Computed values

When Li6NiFe(CO3)2(PO4)2 (Pm) is calculated with r²SCAN+U, the largest sphere-integrated spin magnetic moment is 3.41 μB.